tetragonal Tl2IrF6 in I4/mmm, no. 139 by DFT-r2SCAN => average QTAIM charge of Tl 0.92 e, average QTAIM charge of Ir 2.10 e, average QTAIM charge of F -0.66 e
tetragonal Y2AgSb4 in P-4m2, no. 115 by r2SCAN+rVV10 => average QTAIM charge of Y 1.69 e, average QTAIM charge of Ag -0.50 e, average QTAIM charge of Sb -0.72 e
Mg2PdAl3 in P63/mmc by DFT-r2SCAN => average QTAIM charge of Mg 1.58 e, average QTAIM charge of Pd -3.47 e, average QTAIM charge of Al 0.10 e
orthorhombic Sr2Co2GaC in Immm, no. 71 by DFT-r2SCAN => average QTAIM charge of Sr 1.35 e, average QTAIM charge of Co -0.38 e, average QTAIM charge of Ga -0.52 e, average QTAIM charge of C -1.41 e
cubic Y3Mg3Co in Fd-3m, no. 227 by DFT-r2SCAN => average QTAIM charge of Y 1.31 e, average QTAIM charge of Mg -0.48 e, average QTAIM charge of Co -2.49 e
Ti6GaSn in Pm-3 by DFT-r2SCAN => average QTAIM charge of Ti 0.59 e, average QTAIM charge of Ga -1.69 e, average QTAIM charge of Sn -1.85 e
tetragonal SrAu4Ga4 in P42/nmc, no. 137 by DFT-r2SCAN => average QTAIM charge of Sr 1.50 e, average QTAIM charge of Au -0.88 e, average QTAIM charge of Ga 0.51 e
tetragonal Cu2BeSnSe4 in I-4, no. 82 by DFT-r2SCAN => average QTAIM charge of Cu 0.42 e, average QTAIM charge of Be 1.63 e, average QTAIM charge of Sn 1.23 e, average QTAIM charge of Se -0.92 e
TiAu6Al2 in Fmmm by DFT-r2SCAN => average QTAIM charge of Ti 1.61 e, average QTAIM charge of Au -0.90 e, average QTAIM charge of Al 1.90 e
orthorhombic MgIr6Ga5 in Cmmm, no. 65 by DFT-r2SCAN => average QTAIM charge of Mg 1.64 e, average QTAIM charge of Ir -1.00 e, average QTAIM charge of Ga 0.88 e
Mn7Fe(PO4)12 in P1 by r2SCAN+U => average QTAIM charge of Mn 2.17 e, average QTAIM charge of Fe 2.10 e, average QTAIM charge of P 3.90 e, average QTAIM charge of O -1.33 e
CaPd2Zn3 in P6/mmm by DFT-r2SCAN => average QTAIM charge of Ca 1.42 e, average QTAIM charge of Pd -0.79 e, average QTAIM charge of Zn 0.06 e